Computed values

BaSiS3 [Pnma] by r²SCAN => shear modulus 25 GPa, Young's modulus 61 GPa
HfVGe [I4/mmm] by GGA-PBEsol => bulk modulus 167 GPa
beta-hafnium molybdate, +2% (001) biaxial strain by r²SCAN => lowest optical phonon at the zone centre (negative if imaginary) 66.69 cm⁻¹, mean electronic relative permittivity 4.410, long-wavelength refractive index (mean over directions) 2.100
BaTe2F10 [C2/c], F vacancy (V_F), 8f site at (0.17, 0.1, 0.46), most favorable growth conditions for the defect by r2SCAN+rVV10 with HSE06 band edges (remark: further charges may be stable) => formation energy with Fermi level at valence band top (charge +1) -2.28 eV, formation energy with Fermi level at valence band top (charge 0) 1.60 eV, formation energy with Fermi level at valence band top (charge -1) 5.49 eV
HoPdSn [P-62m], (30-32) slab by r²SCAN => work function 3.84 eV
junction between MgSe and InP, strained to MgSe (110) by HSE06 + SOC => hole barrier from the first layer into the second -1.446 eV, calculated first layer's gap 3.523 eV, calculated second layer's gap 1.271 eV
Pd in place of Ti at the interface of C49-TiSi2(131) on Si(111), 1.3×10¹⁴ per cm² by r²SCAN (remark: another sort of site lies lower; a nearly equal site gives another shift; an idealized interface; this method failed its lab check) => segregation energy (from the interior of C49-TiSi2) -1.88 eV, shift of the electron barrier (doped less clean) -0.13 eV
P63/mmc Co(10-10) on Pnma NdBO3(100) by r2SCAN+rVV10 => shortest distance across 2.00 Å, interface dipole 1.31 eV
ScTi3N4 [Cmmm] by r²SCAN => density 5.11 g/cm³, energy above competing phases 11 meV/atom, states at Fermi level 0.38 per eV per atom
VMoC [Pna21] by GGA-PBEsol => density 7.71 g/cm³, energy above competing phases 31 meV/atom, states at Fermi level 0.58 per eV per atom
Fr2CuAsS4 [P-1] by r2SCAN+rVV10 => formation energy -0.79 eV per atom
GaBrI2 [C2/m] by OFR2 => mean electron effective mass 0.69 electron masses
Li6MoO6 [R-3] by r²SCAN => bulk modulus 75 GPa
VSn3O8 [Immm] by GGA-PBEsol (remark: doubtful) => mean electron effective mass 3.84 electron masses
Zr2Co2In [P4/mbm] by r²SCAN (remark: metallic, and in good metals electrons carry most of the heat) => bulk over shear modulus 2.00, longitudinal sound speed 5.07 km/s, transverse sound speed 2.78 km/s, mean sound speed 3.10 km/s, Debye temperature 356 K, minimum lattice thermal conductivity 0.88 W/(m K)
RaAgSF [P4/nmm] by GGA-PBEsol => elastic Debye temperature 222.8 K
D019 Mg0.25Cd0.75 by r²SCAN => field gradient Vzz (Mg) -0.14 ×10²¹ V/m², field gradient's asymmetry (Mg) 0.00, quadrupole coupling size (Mg) 0.679 MHz, highest NQR line (Mg) 0.204 MHz, field gradient Vzz (Cd) 2.33 ×10²¹ V/m², field gradient's asymmetry (Cd) 0.70
Y5Si3C [P63/mcm] by r²SCAN => states at the Fermi level 0.70 per eV per atom
SrSnS2 [Cm] by HSE06 + SOC => undoped conductivity over relaxation time (best conducting, 600 K) 0.0026 ×10¹⁸ per Ω m s, undoped conductivity over relaxation time (best conducting, 900 K) 0.067 ×10¹⁸ per Ω m s, undoped conductivity over relaxation time (second, 600 K) 0.0015 ×10¹⁸ per Ω m s, undoped conductivity over relaxation time (second, 900 K) 0.037 ×10¹⁸ per Ω m s, undoped conductivity over relaxation time (third, 600 K) 0.00083 ×10¹⁸ per Ω m s, undoped conductivity over relaxation time (third, 900 K) 0.020 ×10¹⁸ per Ω m s
melt-quenched amorphous TiO2-Bi2O3 (molar ratio 83:17) by r2SCAN+rVV10 (remark: a learned potential made the glass) => harmonic heat capacity (100 K) 0.180 J/(g K), harmonic heat capacity (150 K) 0.271 J/(g K), harmonic heat capacity (200 K) 0.343 J/(g K), harmonic heat capacity (250 K) 0.396 J/(g K), harmonic heat capacity (300 K) 0.435 J/(g K), harmonic heat capacity (400 K) 0.485 J/(g K)
KBiTiO4 [P21/c] by r²SCAN => volume 14.5 Å³ per atom
Cu2CoSiO5 [C2/m], temperature: 300 by Boltzmann equation in PET-OMat, on a structure that the potential relaxed and DFT didn't (remark: without scattering by spins) => mean lattice thermal conductivity at 300 K by the Boltzmann equation in a learned potential 2.61 W/(m K), lattice thermal conductivity in its best direction at 300 K by the Boltzmann equation in a learned potential 4.02 W/(m K), lattice thermal conductivity in its worst direction at 300 K by the Boltzmann equation in a learned potential 1.64 W/(m K), ratio of the best direction's lattice thermal conductivity to the worst's at 300 K by the Boltzmann equation in a learned potential 2.45, mean lattice thermal conductivity with one isotope of each element at 300 K by the Boltzmann equation in a learned potential 2.62 W/(m K), lattice thermal conductivity along a at 300 K by the Boltzmann equation in a learned potential 2.43 W/(m K)
Sc6C2ON2 [C2/m] by r²SCAN => shear modulus 122 GPa, Young's modulus 290 GPa, Poisson ratio 0.19, density 3.89 g/cm³, hydrostatic bulk modulus 154 GPa, universal anisotropy index 0.06
La2Cu6P3 [P-62m], (10-10) slab, slab thickness = 6.2 Å by BEEF-vdW => work function 3.10 eV
Sr2Ni4ZnAs3 [P-4m2] by r²SCAN => colour CIELAB (L*) 77, colour CIELAB (a*) 2, colour CIELAB (b*) 14, colour CIELAB (C*) 14
xenotime erbium orthophosphate, N replacing O (N_O) by HSE (remark: 4f levels left out) => transition level above valence band (+1/0) 1.36 eV, transition level below conduction band (+1/0) 6.72 eV, transition level above valence band (0/-1) 2.85 eV, transition level below conduction band (0/-1) 5.24 eV
NaScBi2O6 [R3] by r²SCAN => lattice constant a 5.604 Å, lattice constant c 15.48 Å, density 6.885 g/cm³, mean distance to the nearest neighbour 2.134 Å, shortest distance from Bi to its first shell of neighbours 2.091 Å, longest distance from Bi to its first shell of neighbours 2.416 Å
ordered Sc4.5Al1.5N [P-3m1], +3% (0001) biaxial strain by r²SCAN => lattice constant a 6.447 Å, lattice constant c 7.595 Å, density 3.119 g/cm³, mean distance to the nearest neighbour 2.413 Å, shortest distance from Sc to its first shell of neighbours 2.210 Å, longest distance from Sc to its first shell of neighbours 2.237 Å
Ca4RuZn [C2/c] by r²SCAN => mean Bader basin volume (Ca) 19.2 Å³, mean Bader basin volume (Ru) 44.0 Å³, mean Bader basin volume (Zn) 54.7 Å³
Na5Ge2 [R-3m] by SevenNet-0 (machine-learned potential) => volume 25.2 Å³ per atom
Ca3Zn2P4 [C2/m], T/K = 300 by r²SCAN => lattice thermal conductivity (a) 3.4 W/(m K), lattice thermal conductivity (b) 4.8 W/(m K), lattice thermal conductivity (c) 3.2 W/(m K)
TaSiC2 [R3m], neutral C vacancy (site 6 of 8), 48-atom cell by r²SCAN => density of states within about 0.4 eV of the Fermi level 0.255 states/eV per atom